{"compound": "SnCdNa2S3Se", "space_group": "Cm", "method": "HSE06", "highest Gamma-point phonon wavenumber of the calculated cell [cm-1]": 344.2}
{"compound": "Pt2Sr3O6", "space_group": "C2/c", "system": "conduction electrons", "method": "r2SCAN + spin-orbit coupling", "remark": "The electrons are so heavy that they may hop rather than move in bands, which the calculation assumes", "thermopower S with 1e+18 carriers/cm³ at 300 K [μV K⁻¹]": -760, "thermopower S with 1e+19 carriers/cm³ at 300 K [μV K⁻¹]": -562, "thermopower S with 1e+20 carriers/cm³ at 300 K [μV K⁻¹]": -364, "thermopower S with 1e+21 carriers/cm³ at 300 K [μV K⁻¹]": -168}
{"compound": "Mg3PI3", "space_group": "Pm", "method": "PBEsol", "static dielectric constant ε0": 7}
{"compound": "scheelite-type MoSrO4", "space_group": "I41/a", "system": "biaxial ε∥ = +0.75%, (001) plane", "method": "HSE06", "calculated Eg [eV]": 5.2}
{"compound": "CuNiLaCa", "space_group": "Amm2", "system": "uniaxial strain ∥ [001]: -4.5%", "method": "PBEsol+SOC", "DOS within ~0.2 eV of EF [states/eV per atom]": 0.755, "mean carrier speed at the Fermi energy [10⁵ m/s]": 3.366}
{"compound": "BiLa4Se3", "space_group": "Pmmm", "method": "Eliashberg theory (on r2SCAN's linear response, with PBEsol's spin-orbit correction)", "γ (r2SCAN, with SOC correction if any) [mJ/(mol K²)]": 14.91, "anisotropic Eliashberg Tc (r2SCAN, with any spin-orbit correction) [K]": 0.4, "electron-phonon coupling constant λ": 0.42, "isotropic Eliashberg Tc (r2SCAN, SOC-corrected where applicable) [K]": 0.3, "London magnetic penetration depth of the defect-free crystal (r2SCAN plus any SOC correction) [nm]": 60, "ξ0 (clean limit, r2SCAN + any SOC correction) [nm]": 1896}
{"compound": "SnTa2Ti", "space_group": "P4/mmm", "method": "r2SCAN", "avg. Bader vol. (Ti) [Å3]": 11.4, "avg. Bader vol. (Ta) [Å3]": 19.3, "avg. Bader vol. (Sn) [Å3]": 23.1}
{"compound": "Al2Ga2Sb2O9", "space_group": "Pbam", "method": "r2SCAN", "convex hull distance ΔE_hull [meV atom⁻¹]": 0.0, "cohesive energy of the solid [eV atom⁻¹]": 5.18, "crystal density [g/cm3]": 5.30, "formation energy E_f calculated with spin–orbit coupling (SOC) [eV atom⁻¹]": -2.276}
{"compound": "alpha-UNa3O4", "method": "r2SCAN+U", "largest local spin moment inside an integration sphere [μ_B]": 0.87}
{"compound": "CaMnO3", "space_group": "R-3", "method": "r2SCAN+U", "high-frequency edge of the phonon DOS [cm-1]": 682, "highest zone-center longitudinal optical phonon frequency [cm-1]": 673, "average phonon frequency ⟨ω⟩ [cm-1]": 379, "equivalent Debye temperature for the first phonon frequency moment [K]": 727, "largest phonon DOS gap [cm-1]": 34, "phonon zero-point energy EZP [meV atom⁻¹]": 70.5, "experimental value": "CaMnO3 (Pnma): Debye temperature = 648 K (calorimetric, from fit to heat capacity near 200 K)"}
{"compound": "xenotime-type HoAsO4", "system": "Cl_O", "method": "r2SCAN with HSE06 band edges", "remark": "4f levels left out", "(+/-) charge transition level above the VBM [eV]": 3.57, "(+/-) charge transition level below the CBM [eV]": 2.50}
{"compound": "TiMn2", "space_group": "P63/mmc", "method": "r2SCAN", "√⟨u²⟩ per Cartesian component for Ti at 298 K [angstrom]": 0.068, "√⟨u²⟩ per Cartesian component for Mn at 298 K [angstrom]": 0.067}
{"compound": "Sr3CaO4", "space_group": "P-43m", "method": "PBEsol", "bulk modulus K [GPa]": 69}
{"compound": "(10-10) CaSr4Ba7 surface", "space_group": "P-3m1", "system": "slab thickness = 17.5 Å", "method": "PBEsol", "E_surf [J/m2]": 0.5}
{"compound": "SnFeZnF6", "space_group": "C2", "method": "r2SCAN+U and HSE06", "ε∞": 2.67, "ionic contribution to the dielectric constant": 13.8, "refractive index": 1.64, "birefringence δ": 0.016, "reflectance R (hν < Eg)": 0.058, "electronic polarizability [Å³ per formula unit]": 11.1}
{"compound": "ScNi", "space_group": "Cmcm", "method": "r2SCAN", "bandwidth of hyperbolic dispersion [eV]": 0.00, "⟨ε2^inter⟩ (800–2500 nm)": 32}
{"compound": "MoMnMg2O6", "space_group": "P1", "method": "r2SCAN+U", "θCW [K]": 107}
{"compound": "GaAg3", "space_group": "Pm-3m", "method": "PET-OMat-S (machine-learned potential)", "lowest optical phonon frequency at Γ (imaginary shown as negative) [cm-1]": 81.26}
{"compound": "Mn2Cd2SeTe3", "space_group": "P3m1", "system": "at the lattice parameters of Cd2Zn2SeTe3", "method": "PET-OMat-S (machine-learned potential)", "lowest optical phonon frequency at Γ (imaginary shown as negative) [cm-1]": 21.54}
{"compound": "Cu2Ni15Y2", "space_group": "R-3m", "method": "r2SCAN", "mean energy for a set of vacant lattice sites [eV]": 1.49}
{"compound": "Mg2SrS3", "space_group": "P-3m1", "system": "Vac_Mg", "method": "r2SCAN with HSE06 band edges", "remark": "further charges may be stable", "(4+/2+) charge transition level above the VBM [eV]": 0.19, "(4+/2+) charge transition level below the CBM [eV]": 3.34, "(2+/-) charge transition level above the VBM [eV]": 0.84, "(2+/-) charge transition level below the CBM [eV]": 2.70, "(-/2-) charge transition level above the VBM [eV]": 0.95, "(-/2-) charge transition level below the CBM [eV]": 2.58}
{"compound": "Zn2NbTi5", "space_group": "I4/mmm", "method": "r2SCAN", "m(Nb) [μ_B]": -0.32}
{"compound": "EuLiBS3", "space_group": "Pnma", "method": "r2SCAN", "m(Eu) [μ_B]": 6.81}
{"compound": "Ti4Sc7N12", "space_group": "P1", "method": "r2SCAN", "calculated Eg [eV]": 0.0}